DFT results

Crystal & Symmetry & System & Theory & Remark & Result \\
\hline
BaCaZnP₂ & Cmc2₁, #36 & vacancy on the Zn sublattice (V_{Zn}) & r2SCAN+rVV10 with HSE06 band edges & further charges may be stable & zero-phonon energy for electron capture at a centre of charge +4 0.96 eV; structural relaxation energy after a defect of charge +4 captures an electron 0.30 eV; mean energy of the phonons coupled to electron capture by a center of charge +4 18 meV; S (Huang–Rhys, lower bound) for e⁻ capture at q = +4 16.3; configuration-coordinate crossing-point barrier for electron capture by the +4 charge state 0.37 eV; photoluminescence peak energy for radiative recombination of a conduction-band electron with the defect in charge state +4 0.66 eV \\
(1 0 0)-oriented CuBiO₃ surface & Pnma, #62 & film thickness 9.9 Å & PBEsol+DMFT & - & highest long-lived on-site d-electron moment in the paramagnetic (PM) phase 0.328 μ_B; largest equal-time local magnetic moment of any d shell 0.845 μ_B; m*/m_band 1.739 \\
MgInBi & Pnma, #62 & - & r2SCAN+rVV10 & - & In 5s electron count per atom (filled states) 1.7; EF-referenced center of mass of the occupied In 5s partial DOS -4.56 eV; In 5p electron count per atom (filled states) 1.7; Bi 6s electron count per atom (filled states) 1.8; EF-referenced center of mass of the occupied Bi 6s partial DOS -11.24 eV; Bi 6p electron count per atom (filled states) 4.0 \\
SrAg₂ZrCl₈ & P1̄, #2 & - & HSE & - & computed bandgap energy 3.3 eV \\
Au₂(SeO₃)₂(SeO₄) & Cmc2₁, #36 & interstitial O (Oᵢ) & r2SCAN+rVV10 with HSE06 band edges & - & zero-phonon energy for hole capture at a centre of charge 0 2.33 eV; reorganization energy for hole capture by the q = 0 defect 1.06 eV; peak emission energy Eem for hole capture at charge 0 (if radiative) 1.27 eV; free-to-bound emission linewidth at 300 K (hole capture in charge state 0) 0.63 eV \\
YScZn₂Sn₂ & P6₃/mmc, #194 & - & r²SCAN & - & Sn 5s electron count per atom (filled states) 1.5; EF-referenced center of mass of the occupied Sn 5s partial DOS -8.07 eV; Sn 5p electron count per atom (filled states) 3.6; EF-referenced center of mass of the occupied Sn 5p partial DOS -2.78 eV \\
Ba₂PdPt & P2₁/m, #11 & - & r²SCAN & - & stiffness matrix element C11 54.8 GPa; stiffness matrix element C12 32.8 GPa; stiffness matrix element C13 27.1 GPa; stiffness matrix element C22 59.4 GPa; stiffness matrix element C23 29.9 GPa; stiffness matrix element C33 60.8 GPa \\
Y₈PtGa₂ & C2/m, #12 & - & r²SCAN & - & g(EF) 0.72 per eV per atom \\
TiIr₂Zn & Fm3̄m, #225 & - & r²SCAN & - & wavelength of the reflectance dip 470 nm; minimum reflectance of the dip 43 % \\
Ag₂PO₃F (silver fluorophosphate) & C2/c, #15 & interstitial F (Fᵢ) & r2SCAN with HSE06 band edges & further charges may be stable & zero-phonon energy for electron capture at a centre of charge 0 1.21 eV; structural relaxation energy after a defect of charge 0 captures an electron 0.68 eV; mean energy of the phonons coupled to electron capture by a center of charge 0 58 meV; configuration-coordinate crossing-point barrier for electron capture by the 0 charge state 0.10 eV; photoluminescence peak energy for radiative recombination of a conduction-band electron with the defect in charge state 0 0.53 eV; FWHM at 300 K of the luminescence from electron capture by a centre of charge 0 0.52 eV \\
K2PdP2 & Cmcm & - & r2SCAN with spin–orbit coupling & - & spin splitting of the valence band 0.00 meV; valence-band spin-splitting strength αv 0.00 eV Å; spin-orbit-induced spin splitting in the conduction band 0.00 meV; SOC-induced spin-splitting parameter α (conduction band) 0.00 eV Å \\
In₂BP₃ & I4̄m2, #119 & - & PET-OMat-S (machine-learned potential) & - & wavenumber of the lowest-lying optical phonon at the Brillouin zone centre (negative if imaginary) 57.15 cm-1 \\
CoBe₅ & F4̄3m, #216 & - & r²SCAN & - & ħω_p (intraband, unscreened) 4.96 eV; lowest volume plasmon energy Ep 21.07 eV; solar energy absorption of an opaque layer 48 %; T_vis of a 10 nm film 25 %; interband ε2 averaged over 800–2500 nm 16 \\
(1 1 1)-oriented TiWRu₄ZnSn surface & P4/mmm, #123 & - & r²SCAN & - & work function Φ 4.1 eV \\
amorphous Se-Sb-S (40 at.% Sb and 13 at.% S, balance Se) & - & - & r2SCAN+rVV10 & a learned potential made the glass; this method failed its lab check; its conductivities tend to be low & κAF at 100 K 0.163 W/m·K; κAF at 150 K 0.175 W/m·K; κAF at 200 K 0.180 W/m·K; κAF at 250 K 0.183 W/m·K; κAF at 400 K 0.185 W/m·K; κAF at 500 K 0.186 W/m·K \\
trirutile magnesium tantalate (100)/orthorhombic silver thiophosphate (100) & - & - & r2SCAN+rVV10 & - & work of separation per unit area 0.449 J/m²; shortest distance across the interface 2.38 Å; dipole-induced potential shift at the interface 0.384 eV \\